Calculations on Ga2CoNb (space group P4/mmm, no. 123) with r²SCAN+rVV10 yield an energy of formation of -0.3 eV per atom. Calculations on Y3Zr2N4 (space group C2/m) (spin-orbit: if heavy) with phonons alone in r²SCAN, at 300 K yield a phonon-limited resistivity at 300 K of 58.14 μΩ cm and a mean free path of electrons at 300 K in r2SCAN, with any correction for spin-orbit coupling of 5.7 nm. Calculations on C18H20MnN4O6S2 (space group P-1, no. 2) with r²SCAN+rVV10 yield a quadrupole coupling size (S) of 33.9 MHz and a highest NQR line (S) of 16.9 MHz. Calculations on Cr2Na2SbS6 (space group C2/m, no. 12) with r2SCAN yield a field gradient Vzz (Na) of -0.36 ×10²¹ V/m², a field gradient's asymmetry (Na) of 0.24, a quadrupole coupling size (Na) of 0.905 MHz, a highest NQR line (Na) of 0.457 MHz, a field gradient Vzz (Cr) of 0.87 ×10²¹ V/m² and a field gradient's asymmetry (Cr) of 0.33. Calculations on CrCa5N5 (space group Pbcm, no. 57) with r2SCAN yield a mean electron mass of 5.50 electron masses. Calculations on AlGa4P4As (space group Imm2, no. 44) (-1.6% (010) biaxial strain) with GFN1-xTB (tight binding) yield a volume of 22 Å³ per atom. Calculations on CsCl-type CdPr with r2SCAN yield a plasma frequency of 4.06 eV, a rms Fermi velocity of 4.57 ×10⁵ m/s, a resistivity times mean free path of 15.0 ×10⁻¹⁶ Ω m² and a spin polarisation of current of -25 %. With PET-MAD-S 1.6 (machine-learned potential), we obtain for MgPbSn2Te4 (space group P2/m) (+4.5% biaxial strain in the (001) plane, other dimensions held) a lowest optical phonon at the zone centre (negative if imaginary) of -55.51 cm⁻¹. With PBEsol, we obtain for NiSr2BaO4 (space group C2/c, no. 15) (P = 2.5 GPa) a lowest optical phonon at the zone centre (negative if imaginary) of 77.54 cm⁻¹. Calculations on Fe4NpP12 (space group Im-3, no. 204) with r2SCAN yield a sizes of spin moments (with spin-orbit coupling, Np) of 3.01 μB and a net spin moment (with spin-orbit coupling) of 2.88 μB per formula unit. Calculations on Al7Ga2W2 (space group C2/m, no. 12) with r2SCAN yield an energy of formation of -0.1 eV per atom. Calculations on InGa3PSb2As (space group Pmm2) (-1% uniaxial strain along [001]) with r2SCAN (remark: without LO-TO splitting) yield a top optical phonon of 310 cm⁻¹.